## Ga₄Fe₃Sc₂ (Fmmm)
r2SCAN results
bulk modulus K: 105 GPa

## ordered SrMgSi₀.₅Ge₀.₅ (P4mm)
LDA results
volume per atom: 24.4 A^3/atom

## magnesium metaborate (C2/c)
r2SCAN results
Mg RMS displacement per axis at 298 K: 0.072 Å
B RMS displacement per axis at 298 K: 0.061 Å
O RMS displacement per axis at 298 K: 0.062 Å

## BiMnK (P4/nmm)
r2SCAN+rVV10 and HSE06 results
ε(0): 11.1

## BiEuO₂Br₂ (P4mm)
r2SCAN+rVV10 results
barrier height for layer gliding: 10.68 meV/Å²
interlayer sliding barrier (at the harder gap if there are two): 10.68 meV/Å²

## Cu₁₅Ni₂Sr₂ (R-3m)
r2SCAN results
unscreened Drude ħω_p: 4.38 eV
lowest bare plasma energy over all polarisations: 4.02 eV
energy of the lowest plasmon mode: 7.68 eV
Q_LSP (−ε′/ε″) at 633 nm: 0.63
solar absorptivity of the opaque material: 31 %
luminous transmittance T_lum for a 10 nm thin film: 29 %

## double perovskite CrFeLa₂O₆ (P2₁/c), 600 K
r2SCAN+U results
lattice thermal conductivity along the a axis: 2.8 W/m·K
lattice contribution to the b-axis thermal conductivity: 2.4 W/m·K
lattice thermal conductivity along the c axis: 2.5 W/m·K

## WMnCo2 (F-43m)
r2SCAN results
theoretical density: 11.76 g/cc
energy above the lowest-energy combination of other phases: 304 meV per atom
cohesive energy: 4.97 eV per atom
total DOS at the Fermi energy: 0.84 per eV per atom

## Sm₃O₇As (P2₁/c)
r2SCAN results
bulk modulus K: 118 GPa

## ordered Cs₀.₈K₀.₂Cl₀.₂I₀.₈ (Immm)
PBEsol results
volume per atom: 50.7 A^3/atom

## AgY₂Te (Cmcm)
r2SCAN+rVV10 results
real permittivity ε′ at 633 nm: -2.3
absorptive part ε2 of the complex permittivity for 633 nm light: 7.3

## wurtzite MgTe (P63mc), (10-10) surface
the study of adsorption in HSE06 (starting from r2SCAN+rVV10's structures) results
HSE06 adsorption energy of CO: -0.37 eV

## Zn₄Hg₃Te₇ (R3m)
PBEsol results
volume per atom: 30.7 A^3/atom

## RhFeV₄ (P4/mmm)
r2SCAN results
reflectivity (450 nm): 58 %
reflectivity (550 nm): 62 %
reflectivity (633 nm): 60 %
reflectivity (650 nm): 60 %

## BaV₂O₁₀As₂ (Cc)
r2SCAN+U results
number of 5p electrons per barium atom in filled states: 5.9
normalized first moment of the occupied Ba 5p projected density of states about the VBM: -11.42 eV
number of 3d electrons per vanadium atom in filled states: 3.0
normalized first moment of the occupied V 3d projected density of states about the VBM: -3.02 eV
number of 4s electrons per arsenic atom in filled states: 0.5
normalized first moment of the occupied As 4s projected density of states about the VBM: -9.76 eV

## ZnInGaTe4 (I-4)
r2SCAN+rVV10 results
stiffness matrix element C11: 49.5 GPa
stiffness matrix element C12: 21.5 GPa
stiffness matrix element C13: 27.9 GPa
stiffness matrix element C33: 50.6 GPa
stiffness matrix element C44: 27.9 GPa
stiffness matrix element C66: 23.7 GPa

## ordered ScGa₀.₂₅Al₀.₇₅ (R-3m)
r2SCAN results
number of 3d electrons per scandium atom in filled states: 2.0
occupied Sc 3d band centre relative to EF: -1.93 eV
number of 4s electrons per gallium atom in filled states: 1.2
occupied Ga 4s band centre relative to EF: -6.87 eV
number of 4p electrons per gallium atom in filled states: 2.4
occupied Ga 4p band centre relative to EF: -2.76 eV

## MnTl₂Te₂ (Ibam)
r2SCAN+rVV10 results
Mn spin moment magnitude (with SOC): 4.23 Bohr magnetons

## Y₂CsTe₃ (P-6m2)
r2SCAN+rVV10 results
formation energy: -1.62 eV per atom

## Pb₂SnO₆ (C2/m)
N12 results
volume per atom: 14.1 A^3/atom

## ordered Mg₀.₆Zn₀.₄ (P4₂/mnm)
r2SCAN results
real permittivity ε′ at 633 nm: -32
absorptive part ε2 of the complex permittivity for 633 nm light: 23

## SrTeSe₂ (Cmc2₁)
r2SCAN+rVV10 results
electric field gradient (EFG) Vzz at strontium nuclei: 3.15 ×10²¹ V/m²
Sr-site field-gradient asymmetry parameter: 0.34
modulus of the strontium nuclear quadrupole coupling e²Qq/h: 23.2 MHz
Sr NQR frequency ν_NQR (highest line): 3.83 MHz
electric field gradient (EFG) Vzz at tellurium nuclei: -94.7 ×10²¹ V/m²
Te-site field-gradient asymmetry parameter: 0.24

## Ni₁₂Tb₂P₇ (P-6)
r2SCAN results
bulk modulus K: 186 GPa

## Ga₇Pt₂Sc (Fmmm), tin on the gallium site (12-fold site), site fraction 1/21
PBEsol results
D(E) averaged from about 0.4 eV below to about 0.4 eV above EF: 0.280 states/eV per atom

## ordered In₀.₇₅Al₀.₂₅As (P-43m), chromium on the indium site, defect formation energy minimized over growth conditions
r2SCAN+rVV10 with HSE06 band edges results
defect formation energy of the +2 charge state for EF at the valence band edge: 2.00 eV
defect formation energy of the +1 charge state for EF at the valence band edge: 1.16 eV
defect formation energy of the 0 charge state for EF at the valence band edge: 1.46 eV
defect formation energy of the -1 charge state for EF at the valence band edge: 2.19 eV
defect formation energy of the -2 charge state for EF at the valence band edge: 3.92 eV

## Ga2SbP (I-42d), at 600 K
r2SCAN results
phonon frequency at which cumulative κ_lat reaches 50% of the total: 49 1/cm
phonon frequency at which cumulative κ_lat reaches 90% of the total: 91 1/cm

## Mg2Al5 (C2/c)
r2SCAN results
aluminum 3p density of states at the Fermi energy per eV per aluminum atom: 0.30

## Zr₀.₅₅Ti₀.₄₅O₂ glass
r2SCAN with HSE06's shift results
remark: a learned potential made the glass
calculated optical gap E_opt from Tauc extrapolation: 4.19 eV
refractive index at 633 nm: 2.295

## A15 trimolybdenum silicide
HISS results
softest optical mode frequency at q = 0 (negative if unstable): 157.3 1/cm

## IrAsS (Pca2₁), n-type carriers
r2SCAN + SOC results
Seebeck coefficient S at T = 600 K and doping concentration 1e+18 cm⁻³: -528 uV/K
Seebeck coefficient S at T = 600 K and doping concentration 1e+19 cm⁻³: -332 uV/K
Seebeck coefficient S at T = 600 K and doping concentration 1e+20 cm⁻³: -152 uV/K
Seebeck coefficient S at T = 600 K and doping concentration 1e+21 cm⁻³: -63 uV/K

## chalcopyrite lithium indium telluride (I-42d), (110) facet
RPBE results
remark: on (110), C nearest to In, O to Li and Te
dissociation barrier of adsorbed CO₂ (RPBE): 2.70 eV
DFT-RPBE CO₂ dissociation barrier starting from the gas-phase molecule: 2.537 eV
RPBE dissociative adsorption energy of CO₂ (adjacent fragments): 1.80 eV
CO₂ dissociation TS energy (RPBE): 2.54 eV

## Al₃GaInY₂Sb₇ (Cm)
r2SCAN results
mean first-shell distance at the Sb site: 2.749 Å